Calculated properties

| compound | symmetry | method | mean Bader basin volume (Pr) [Å³] | mean Bader basin volume (Sb) [Å³] | mean Bader basin volume (O) [Å³] |
|---|---|---|---|---|---|
| Pr3SbO7 | Cmcm | DFT (r2SCAN) | 17.2 | 9.0 | 14.5 |